| formula | space group | method | remark | result |
|---|---|---|---|---|
| Ta2CoF12 | #2 | r2SCAN+U+rVV10 | - | ⟨μ_spin(Co)⟩ including induced moments 3 μ_B |
| CaMnHf2Se6 | C2/m | r2SCAN+rVV10 | - | max. atomic moment 4.40 μ_B; μ0M 0.00 T; magnetic energy difference ΔE = E_other − EFM (lowest-energy other order) -3 meV per magnetic atom |
| Ni2ScY2 | #12 | r2SCAN meta-GGA | - | logarithmic volume derivative of the magnetic moment 0.21; B 70.1 GPa |
| AcPm3K4O8 | #166 | HSE06 hybrid DFT | 4f levels left out | calculated band gap 4.9 eV |